DFT results

compound & symmetry & method & result \\
\hline
MgIrZn4 & P6/mmm & r2SCAN & ε$_1$ at 633 nm -11; imaginary dielectric function ε$_2$(633 nm) 19 \\
Ta$_3$Nb$_2$W & Imma & r2SCAN & ε$_1$ at 633 nm -2.1; imaginary dielectric function ε$_2$(633 nm) 14 \\
ScTi$_3$Ir$_4$ & P4/mmm & r2SCAN & ε$_1$ at 633 nm 15; imaginary dielectric function ε$_2$(633 nm) 28 \\
ScCuIn & Pmma & r2SCAN & ε$_1$ at 633 nm -3.0; imaginary dielectric function ε$_2$(633 nm) 21 \\
ZrIrIn & Pnma & r2SCAN & ε$_1$ at 633 nm 2.1; imaginary dielectric function ε$_2$(633 nm) 20 \\
DyNiC$_2$ & Amm2 & r2SCAN & ε$_1$ at 633 nm 7.7; imaginary dielectric function ε$_2$(633 nm) 17 \\
Y$_3$CuSe$_2$ & C2/m & r2SCAN & ε$_1$ at 633 nm -0.40; imaginary dielectric function ε$_2$(633 nm) 6.9 \\
NbW$_7$ & P4/mmm & r2SCAN & imaginary dielectric function ε$_2$(633 nm) 26 \\
Y$_4$SbTe$_3$ & Pm$\bar{3}$m & r2SCAN+rVV10 & ε$_1$ at 633 nm 2.3; imaginary dielectric function ε$_2$(633 nm) 3.5 \\
Rb$_4$TlBr$_6$ & P4/mnc & r2SCAN+rVV10 & ε$_1$ at 633 nm 2.1; imaginary dielectric function ε$_2$(633 nm) 1.1 \\
Mg$_2$Rh$_3$Al & Cmmm & r2SCAN & ε$_1$ at 633 nm -3.7; imaginary dielectric function ε$_2$(633 nm) 14 \\
Ag2GaS3 & Imm2 & r2SCAN & ε$_1$ at 633 nm 2.7; imaginary dielectric function ε$_2$(633 nm) 0.84 \\
Sc$_6$FeGe$_2$ & P$\bar{6}$2m & r2SCAN & ε$_1$ at 633 nm 2.3; imaginary dielectric function ε$_2$(633 nm) 13 \\
HoMoC2 & Pnma & r2SCAN & ε$_1$ at 633 nm 4.0; imaginary dielectric function ε$_2$(633 nm) 20 \\
Au$_2$CuAl & P4/mmm & r2SCAN & ε$_1$ at 633 nm -8.2; imaginary dielectric function ε$_2$(633 nm) 11 \\
Sr$_4$InS$_5$ & I4 & r2SCAN+rVV10 & ε$_1$ at 633 nm 6.6; imaginary dielectric function ε$_2$(633 nm) 0.44 \\
Mg2Zn3 & Cmce & r2SCAN & ε$_1$ at 633 nm -28; imaginary dielectric function ε$_2$(633 nm) 33 \\
BaCu$_2$BSe$_4$ & I$\bar{4}$2m & r2SCAN & ε$_1$ at 633 nm 4.5; imaginary dielectric function ε$_2$(633 nm) 1.2 \\
Pt$_3$Ga$_2$Bi & Cmcm & r2SCAN & ε$_1$ at 633 nm -8.0; imaginary dielectric function ε$_2$(633 nm) 15 \\
Ti$_3$IrGa$_2$ & P4/mmm & r2SCAN & ε$_1$ at 633 nm -1.5; imaginary dielectric function ε$_2$(633 nm) 24 \\
CrAlSi & Fdd2 & r2SCAN & ε$_1$ at 633 nm 9.7; imaginary dielectric function ε$_2$(633 nm) 16 \\
Zr3Mn2In3 & P-62m & r2SCAN & ε$_1$ at 633 nm -0.79; imaginary dielectric function ε$_2$(633 nm) 17 \\
Pd$_5$Cu$_2$Te & I4/mmm & r2SCAN & ε$_1$ at 633 nm -7.8; imaginary dielectric function ε$_2$(633 nm) 18 \\
Y$_2$Pd$_4$InSn$_3$ & P$\bar{4}$m2 & r2SCAN & ε$_1$ at 633 nm -5.5; imaginary dielectric function ε$_2$(633 nm) 11 \\